Calculated properties

tetragonal MgAgYF₆ [P4₂nm, no. 102] | r2SCAN | volume per atom 15 Å^3/atom